Mg5NiCu4 [P4/mmm]
functional: r²SCAN
states at the Fermi level per eV per atom of its element (Ni 3d): 0.62
states at the Fermi level per eV per atom of its element (Cu 3d): 0.060

Y3Ru2Zn4 [C2/m, no. 12]
functional: r²SCAN
states at the Fermi level per eV per atom of its element (Y 4d): 0.57
states at the Fermi level per eV per atom of its element (Ru 4d): 0.56
states at the Fermi level per eV per atom of its element (Zn 3d): 0.011

Sr2MnRhO6 [I4/m, no. 87]
functional: r²SCAN+U
states at the Fermi level per eV per atom of its element (Sr 4d): 0.043
states at the Fermi level per eV per atom of its element (Mn 3d): 0.22
states at the Fermi level per eV per atom of its element (Rh 4d): 1.71
states at the Fermi level per eV per atom of its element (O 2p): 0.28

tricopper silicide [P63/mmc, no. 194]
functional: r²SCAN
states at the Fermi level per eV per atom of its element (Cu 3d): 0.096
states at the Fermi level per eV per atom of its element (Si 3p): 0.42